Computed values

MnInAs (P4/nmm) was studied in r²SCAN, where its magnetisation μ0M in r2SCAN equals 0.00 T.